- Ga5PAs4 in I-4m2, tetragonal: PBEsol cell volume V 442.4 Å³, number of formula units Z 2
- HfAuAl in P-62m: r2SCAN cell volume V 163.4 Å³, number of formula units Z 3, volume per atom 18.16 Å³
- WCrO6 in P2_1/m, monoclinic: rev-vdW-DF2 cell volume V (16 atoms) 195.3 Å³
- Ca3(CN2)Te2 in C2/m, monoclinic: r²SCAN+rVV10 cell volume V 366.9 Å³, number of atoms in the cell 16
- Mg4HgS5 in R3m, rhombohedral: PBEsol cell volume V (hexagonal axes) 693.4 Å³, number of atoms in the cell 30
- PdSe2 in Pa-3: PET-OMat-S (machine-learned potential) cell volume V (Z = 4) 247.8 Å³, volume per atom 20.65 Å³
- LiMnB2O5 in P2_1/c, monoclinic: r²SCAN+U cell volume V (Z = 4) 349.2 Å³
- PbTiS3 in Pm-3m, cubic: PBE cell volume V 109.0 Å³, number of atoms in the cell 5
- CsYCdSe3 in Cmcm, orthorhombic: r²SCAN+rVV10 cell volume V (24 atoms) 746.4 Å³, volume per atom 31.10 Å³
- CdHgZn2S4 in I-4, tetragonal: PBEsol cell volume V 351.3 Å³, number of atoms in the cell 16
- Au3NbSe3S in R3m, rhombohedral: SevenNet-l3i5 (machine-learned potential) cell volume V (hexagonal axes) 729.1 Å³, number of formula units Z 3
- C32H30Cu2N6O6 in P-1, triclinic: r²SCAN+rVV10 cell volume V 720.5 Å³, number of atoms in the cell 76
- potassium tetrachlorochromate(II) in P2_1/c, monoclinic: r2SCAN cell volume V 389.1 Å³, number of formula units Z 2
- SrNi4Bi12 in Im-3: r²SCAN+rVV10 cell volume V 893.5 Å³, number of atoms in the cell 34
- KBaFe4O8 in R3, rhombohedral: r2SCAN cell volume V (hexagonal axes) 625.4 Å³, number of formula units Z 3
- ZnGePAs in P3m1: PBEsol cell volume V 84.81 Å³, number of formula units Z 1